DFT results

Formula; Space group; Case; Theory; Remark; Result
monoclinic Sr5SeS4; C2/m; Cr_{Sr} defect, 4i Wyckoff site with reduced coordinates (0.2, 0, 0.8); r2SCAN+rVV10 with HSE06 band edges; -; emission bandwidth at 300 K for electron capture by a center of charge +1 0.55 eV
Ca3Ga2P4; C2/c; Cr on Ga's site; r2SCAN with HSE06 band edges; -; emission bandwidth at 300 K for electron capture by a center of charge 0 0.30 eV
rhombohedral MgAl2TiO6; R3; Gd_{Mg} defect; r2SCAN with HSE06 band edges; further charges may be stable; PL band width W(300 K) for hole capture by the 0 state 0.68 eV
cubic Cs2NaErCl6; Fm-3m; Zr_{Er} defect; r2SCAN+rVV10 with HSE06 band edges; -; PL band width W(300 K) for hole capture by the 0 state 0.51 eV
Zn4V2O9; P21; Li on Zn's site, site 2a at 0.26 0.38 0.74; r2SCAN with HSE06 band edges; -; emission bandwidth at 300 K for electron capture by a center of charge 0 0.59 eV
monoclinic SrLaMgTaO6; Pc; N_{O} defect, on the 2a site, fractional coordinates 0.5, 0.03, 0.71; r2SCAN with HSE06 band edges; further charges may be stable; emission bandwidth at 300 K for electron capture by a center of charge 0 0.71 eV
olivine-type Ca2SiSe4; -; Li_{Ca} defect, 4c site (0.23, 0.25, 0.48); r2SCAN+rVV10 with HSE06 band edges; further charges may be stable; emission bandwidth at 300 K for electron capture by a center of charge 0 0.44 eV
triclinic Ba3(VO)2(PO4)4; P-1; W_{V} defect; r2SCAN with HSE06 band edges; further charges may be stable; PL band width W(300 K) for hole capture by the 0 state 0.67 eV